{"compound": "Ir1 Zn3", "space_group": "No. 139", "method": "r2SCAN", "cell volume (16 atoms) [Å³]": 217.1}
{"compound": "Ga2 S2 Te1", "space_group": "No. 109", "method": "r2SCAN", "cell volume (Z = 4) [Å³]": 519.7, "volume per atom [Å³]": 25.98}
{"compound": "Cu1 Pt3 Zn1", "space_group": "No. 15", "method": "r2SCAN", "cell volume (20 atoms) [Å³]": 284.2}
{"compound": "orthoferrite YbFeO3", "space_group": "Pnma", "method": "LDA", "cell volume [Å³]": 192.0, "number of atoms in the cell": 20, "volume per atom [Å³]": 9.600}
{"compound": "Co1 Hf2 O5", "space_group": "No. 194", "method": "r²SCAN+U", "cell volume [Å³]": 180.3, "number of atoms in the cell": 16}
{"compound": "AgSb2S3Cl", "space_group": "P21/m", "method": "r2SCAN", "cell volume [Å³]": 322.4, "number of atoms in the cell": 14}
{"compound": "Ca3 O8 V2", "space_group": "No. 12", "method": "r²SCAN0", "cell volume [Å³]": 330.9, "number of atoms in the cell": 26}
{"compound": "B2 C2 Y1", "space_group": "No. 127", "method": "PBEsol", "cell volume [Å³]": 99.71, "number of atoms in the cell": 10, "volume per atom [Å³]": 9.971}
{"compound": "Na3MoO4Cl", "space_group": "P4/nmm", "method": "LAK", "cell volume [Å³]": 287.8, "number of formula units Z": 2}
{"compound": "Sn2BiSbSe5", "space_group": "Cm", "method": "PBEsol", "cell volume (Z = 2) [Å³]": 504.6}
{"compound": "Ni1 P6 Sr1", "space_group": "No. 12", "method": "r2SCAN", "cell volume [Å³]": 319.7, "number of formula units Z": 2}
{"compound": "CdHgTe2", "space_group": "R3m", "method": "PET-MAD-S 1.6 (machine-learned potential)", "cell volume (hexagonal axes) [Å³]": 424.2, "number of formula units Z": 3}
{"compound": "Mg1 Pt4 Sc1 Si2", "space_group": "No. 38", "method": "PET-OMAD-S (machine-learned potential)", "cell volume [Å³]": 247.5, "number of formula units Z": 2}
{"compound": "Sr2Au", "space_group": "Fm-3m", "method": "PET-OMat-S (machine-learned potential)", "cell volume [Å³]": 458.9, "number of atoms in the cell": 12, "volume per atom [Å³]": 38.24}
{"compound": "TiOCl2", "space_group": "P4/mmm", "method": "PBE", "cell volume (Z = 1) [Å³]": 87.95, "volume per atom [Å³]": 21.99}
{"compound": "SrAl2C2", "space_group": "P-3m1", "method": "r2SCAN", "cell volume [Å³]": 70.60, "number of atoms in the cell": 5}